CuPtRhZn (F-43m) was studied in r2SCAN meta-GGA, where its 400–700 nm absorption cross section per volume of a sphere in water in the small-particle limit equals 16 μm²/μm³ and its 700–1350 nm absorption cross section per volume of a sphere in water in the small-particle limit equals 5.6 μm²/μm³.
CTeTi3 (Cmcm) was studied in r2SCAN meta-GGA, where its 400–700 nm absorption cross section per volume of a sphere in water in the small-particle limit equals 17 μm²/μm³ and its 700–1350 nm absorption cross section per volume of a sphere in water in the small-particle limit equals 5.8 μm²/μm³.
Hf3IrZn2 (P-3m1) was studied in r2SCAN meta-GGA, where its 400–700 nm absorption cross section per volume of a sphere in water in the small-particle limit equals 16 μm²/μm³ and its 700–1350 nm absorption cross section per volume of a sphere in water in the small-particle limit equals 4.5 μm²/μm³.
B2CaCoRu (I-4m2) was studied in r2SCAN meta-GGA, where its 400–700 nm absorption cross section per volume of a sphere in water in the small-particle limit equals 14 μm²/μm³ and its 700–1350 nm absorption cross section per volume of a sphere in water in the small-particle limit equals 8.0 μm²/μm³.
Within r2SCAN meta-GGA, Ru5Si2SnZr2 (P4/mbm) is found to have a 400–700 nm absorption cross section per volume of a sphere in water in the small-particle limit of 8.4 μm²/μm³ and a 700–1350 nm absorption cross section per volume of a sphere in water in the small-particle limit of 2.7 μm²/μm³.
B2Co4Ta (Cmmm) was studied in r2SCAN meta-GGA, where its 400–700 nm absorption cross section per volume of a sphere in water in the small-particle limit equals 13 μm²/μm³ and its 700–1350 nm absorption cross section per volume of a sphere in water in the small-particle limit equals 3.6 μm²/μm³.
Within r2SCAN meta-GGA, YMg3Ga2 (Immm) is found to have a 400–700 nm absorption cross section per volume of a sphere in water in the small-particle limit of 12 μm²/μm³ and a 700–1350 nm absorption cross section per volume of a sphere in water in the small-particle limit of 3.8 μm²/μm³.
Within r2SCAN meta-GGA, CaPt2Sb2 (P21/m) is found to have a 400–700 nm absorption cross section per volume of a sphere in water in the small-particle limit of 22 μm²/μm³ and a 700–1350 nm absorption cross section per volume of a sphere in water in the small-particle limit of 6.2 μm²/μm³.